Formula & Space group & Functional & Remark & Result \\
\hline
As1 Bi1 Cu2 Mn2 & P4mm & DFT (PBE) & another spin order may be lower & total magnetic moment 7.89 μB/formula unit \\
Cd1 Cu2 Hf1 Te4 & Pma2 & HSEsol & - & total magnetic moment 0.00 μB per formula unit \\